DFT results

CuGaI4 (space group I-4) was studied in r²SCAN+rVV10, where its M_tot equals 0.00 μB per formula unit.

Within PBEsol, MoHfV2O8 (space group Cmm2, No. 35) (remark: another spin order may be lower) is found to have a magnetic moment per formula unit of 2.26 μB.

Within r²SCAN+rVV10, RhCuCsBr6 (space group C2, No. 5) is found to have a total magnetic moment per formula unit of 1.00 μB.

CoPd2 (space group C2/m) was studied in HSE06, where its total magnetic moment equals 2.80 μB/formula unit.

Within r2SCAN, V4ZrHf (space group F222, No. 22) is found to have a M_tot of 0.00 μB per formula unit.

Within r²SCAN+rVV10, LaVS4 (space group P1) (remark: the magnetic order is undecided) is found to have a total spin moment of 0.19 μB per formula unit.

Ba2CaPd3O6 (space group Fmmm) was studied in r²SCAN+rVV10, where its total spin moment equals 0.00 μB/formula unit.

Within r2SCAN, Ir2Rh2Os (space group P63/mmc, No. 194) is found to have a M_tot of 0.00 μB per formula unit.

Within r2SCAN, TaZr4N5 (space group I4/mmm, No. 139) is found to have a total spin moment of 0.00 μB/formula unit.

luzonite-type Ga3InP4 was studied in r2SCAN, where its total magnetic moment equals 0.00 μB per formula unit.

La4Sn2Br3 (space group P-3m1) was studied in optB86b-vdW, where its net magnetisation per formula unit equals 0.00 μB.

Within r2SCAN, Zr2InTl3O10 (space group P21/m, No. 11) is found to have a total magnetic moment per formula unit of 0.00 μB.

ZnCd2Sr2 (space group Immm, No. 71) was studied in r2SCAN, where its magnetic moment equals 0.00 μB per formula unit.

Within PBE, SrCoO2 (space group P4/mmm) (remark: another spin order may be lower) is found to have a magnetic moment of 2.09 μB per formula unit.

VCr2Te4 (space group C2/m, No. 12) was studied in PBE, where its net moment per formula unit equals 3.21 μB.

Within r²SCAN+U+rVV10, AmCrI6 (space group C2/m, No. 12) is found to have a net magnetisation per formula unit of 9.00 μB.

Within r2SCAN, CsLi3Cl4 (space group Cmcm) is found to have a total magnetic moment of 0.00 μB/formula unit.

Within vdW-DF-cx, NiPtCo2 (space group Pmmm, No. 47) (remark: another spin order may be lower) is found to have a net moment per formula unit of 4.55 μB.

Within HSE06, La3U2O10 (space group C2/m) (remark: the magnetic order is undecided) is found to have a total magnetic moment of 1.00 μB/formula unit.

SnCoMn2 (space group Imm2, No. 44) was studied in r2SCAN, where its net magnetic moment equals 0.00 μB per formula unit.

GaInPt (space group F-43m, No. 216) was studied in PBE, where its total spin moment equals 0.00 μB per formula unit.

Within AM05+SOC, TiN (space group P-6m2, No. 187) is found to have a total magnetic moment of 0.41 μB/formula unit.

Within PBEsol, MoNbSi4C6 (space group P3m1, No. 156) is found to have a net magnetic moment of 0.4 μB/formula unit.

Mg4CdNiO6 (space group P2/m) was studied in LDA (remark: another spin order may be lower), where its magnetic moment equals 2.00 μB/formula unit.

Within MS1, Ni6Pt3Pd (space group Pm, No. 6) (remark: another spin order may be lower) is found to have a total magnetic moment per formula unit of 6.78 μB.

Within r2SCAN, AlCuDy (space group P-62m, No. 189) (remark: 4f moments left out) is found to have a magnetic moment of 0.00 μB per formula unit.

Within r2SCAN, Ni3FeAs8 (space group P2/m, No. 10) is found to have a total spin moment per formula unit of 0.00 μB.

GaRbSe3 (space group P21/c, No. 14) was studied in r²SCAN+rVV10, where its net moment equals 0.00 μB/formula unit.

Nb7MnBa8O28 (space group Cm, No. 8) was studied in r2SCAN (remark: the magnetic order is undecided), where its net magnetic moment equals 2.00 μB/formula unit.

ThRh2In2 (space group P4/nmm) was studied in r2SCAN, where its net moment equals 0.00 μB/formula unit.

Within r2SCAN, RuV7Ba3CsAs8 (space group C2, No. 5) (remark: the magnetic order is undecided) is found to have a total magnetic moment per formula unit of 0.00 μB.

LiGe3AsTe5 (space group Cm) was studied in optB86b-vdW, where its magnetic moment equals 0.00 μB/formula unit.